Calculated properties

r2SCAN run on LuScO2 in No. 166 finished: ΔE_hull = 79 meV atom⁻¹, atomization energy per atom = 6.65 eV atom⁻¹, total DOS at the Fermi energy = 0.18 per eV per atom, unenhanced Sommerfeld coefficient γ = 1.68 mJ/(mol K²), ρ = 6.60 g cm⁻³
r2SCAN run on Y4Al2P in No. 12 finished: ΔE_hull = 66 meV atom⁻¹, atomization energy per atom = 4.62 eV atom⁻¹, total DOS at the Fermi energy = 0.66 per eV per atom, unenhanced Sommerfeld coefficient γ = 10.92 mJ/(mol K²), ρ = 4.01 g cm⁻³
PBEsol+DMFT run on HfTaMn2 in No. 225 finished: Sommerfeld coefficient = 11.512 mJ/(mol K²)
r2SCAN+rVV10 run on Cs2LiCdSb2 in No. 72 finished: ΔE_hull = 55 meV atom⁻¹, atomization energy per atom = 2.23 eV atom⁻¹, total DOS at the Fermi energy = 0.67 per eV per atom, unenhanced Sommerfeld coefficient γ = 9.54 mJ/(mol K²), ρ = 4.87 g cm⁻³, formation energy with SOC = -0.562 eV atom⁻¹
PBEsol+DMFT run on ZrPdGe in No. 186 finished: Sommerfeld coefficient = 2.250 mJ/(mol K²)
r2SCAN run on URhSb in F-43m finished: ΔE_hull = 0.0 meV atom⁻¹, atomization energy per atom = 5.26 eV atom⁻¹, total DOS at the Fermi energy = 0.23 per eV per atom, unenhanced Sommerfeld coefficient γ = 1.65 mJ/(mol K²), ρ = 10.85 g cm⁻³, formation energy with SOC = -0.792 eV atom⁻¹; vs measured: Sommerfeld coefficient = 2.1 mJ/(mol K²) (MgAgAs type, low-temperature C/T, lowest T or extrapolated to 0 K)
PBEsol+DMFT run on Ni2PtB3 in C2/m finished: Sommerfeld coefficient = 2.232 mJ/(mol K²)
r2SCAN run on LuRh3C in Pm-3m finished: ΔE_hull = 27 meV atom⁻¹, atomization energy per atom = 6.24 eV atom⁻¹, total DOS at the Fermi energy = 0.08 per eV per atom, unenhanced Sommerfeld coefficient γ = 0.95 mJ/(mol K²), ρ = 11.78 g cm⁻³
PBEsol+DMFT run on Hf2Mo in No. 63, -1% uniaxial strain along [010] finished: Sommerfeld coefficient = 8.184 mJ/(mol K²)
PBEsol, harmonic run on monoclinic LaTaO4 finished: ratio of upper to lower edge frequency of the lowest phonon band gap (PBEsol, 1 if no gap) = 1, zero-point vibrational energy calculated with PBEsol = 61.2 meV atom⁻¹, vibrational contribution to the entropy at T = 298 K from DFT-PBEsol = 132.0 J/(mol K)
r2SCAN, harmonic run on FeSi-type RuSi in P213 finished: r2SCAN first phonon gap ω_top/ω_bottom (no gap = 1) = 1.04, E_ZPE (r2SCAN) = 50.4 meV atom⁻¹, entropy of lattice vibrations at 298 K at the r2SCAN level = 44.6 J/(mol K)
r2SCAN run on LaCuGa5 in No. 123 finished: ΔE_hull = 160 meV atom⁻¹, atomization energy per atom = 3.46 eV atom⁻¹, total DOS at the Fermi energy = 0.38 per eV per atom, unenhanced Sommerfeld coefficient γ = 6.30 mJ/(mol K²), ρ = 6.74 g cm⁻³
r2SCAN run on Au5GaAl in No. 74 finished: ΔE_hull = 66 meV atom⁻¹, atomization energy per atom = 3.51 eV atom⁻¹, total DOS at the Fermi energy = 0.33 per eV per atom, unenhanced Sommerfeld coefficient γ = 5.39 mJ/(mol K²), ρ = 13.82 g cm⁻³, formation energy with SOC = -0.159 eV atom⁻¹
PBEsol+DMFT run on Heusler ZrPd2Al, +1% biaxial strain in the (001) plane finished: Sommerfeld coefficient = 6.264 mJ/(mol K²)
r2SCAN run on LiLuW2O8 in No. 13 finished: isochoric molar heat capacity at 50 K = 38 J/(mol K), isochoric molar heat capacity at 100 K = 95 J/(mol K), isochoric molar heat capacity at 200 K = 176 J/(mol K), isochoric molar heat capacity at 298 K = 221 J/(mol K), isochoric molar heat capacity at 600 K = 272 J/(mol K), isochoric molar heat capacity at 1000 K = 289 J/(mol K)
r2SCAN run on Ti6Nb3Pd in No. 11 finished: ΔE_hull = 53 meV atom⁻¹, atomization energy per atom = 5.23 eV atom⁻¹, total DOS at the Fermi energy = 1.00 per eV per atom, unenhanced Sommerfeld coefficient γ = 23.5 mJ/(mol K²), ρ = 6.54 g cm⁻³
PBEsol+DMFT run on CoNi3Cu2 in P4mm finished: Sommerfeld coefficient = 84.78 mJ/(mol K²)
r2SCAN run on CsZn2(BO3)Cl2 in R32 finished: isochoric molar heat capacity at 50 K = 64.8 J/(mol K), isochoric molar heat capacity at 100 K = 109.8 J/(mol K), isochoric molar heat capacity at 200 K = 152.1 J/(mol K), isochoric molar heat capacity at 298 K = 173.7 J/(mol K), isochoric molar heat capacity at 600 K = 204.3 J/(mol K), isochoric molar heat capacity at 1000 K = 216.0 J/(mol K)
r2SCAN run on LaAuZn3 in No. 107 finished: ΔE_hull = 19 meV atom⁻¹, atomization energy per atom = 2.85 eV atom⁻¹, total DOS at the Fermi energy = 0.71 per eV per atom, unenhanced Sommerfeld coefficient γ = 8.35 mJ/(mol K²), ρ = 8.81 g cm⁻³, formation energy with SOC = -0.509 eV atom⁻¹
r2SCAN run on Hf3Co2Ir in No. 65 finished: ΔE_hull = 0.0 meV atom⁻¹, atomization energy per atom = 6.58 eV atom⁻¹, total DOS at the Fermi energy = 0.47 per eV per atom, unenhanced Sommerfeld coefficient γ = 6.66 mJ/(mol K²), ρ = 14.17 g cm⁻³, formation energy with SOC = -0.646 eV atom⁻¹
r2SCAN run on Ce2Ir2Pb in No. 127 finished: ΔE_hull = 3 meV atom⁻¹, atomization energy per atom = 5.77 eV atom⁻¹, total DOS at the Fermi energy = 0.91 per eV per atom, unenhanced Sommerfeld coefficient γ = 10.70 mJ/(mol K²), ρ = 13.04 g cm⁻³, formation energy with SOC = -0.747 eV atom⁻¹
PBEsol+DMFT run on Sc2NiGa in No. 123 finished: Sommerfeld coefficient = 6.624 mJ/(mol K²)
PBEsol+DMFT run on Ba2CuO3 in No. 71, +0.75% biaxial strain in the (001) plane finished: Sommerfeld coefficient = 1.956 mJ/(mol K²)
PBEsol, harmonic, at constant volume run on Ra2LaAsO6 in No. 225 finished: isochoric heat capacity at T = 298 K from harmonic lattice dynamics (DFT-PBEsol) = 206 J/(mol K)